Calculated properties

rhombohedral (H₃O)PbI₃ [R3, no. 146] by DFT-HSE06 => computed band gap 3.67 eV
tetragonal InGa₂As₂Sb [I4̄m2, no. 119], +3.6% shear strain between [110] and [001] by PET-OMat-S (machine-learned potential) => softest optical mode frequency at q = 0 (negative if unstable) 53.99 cm-1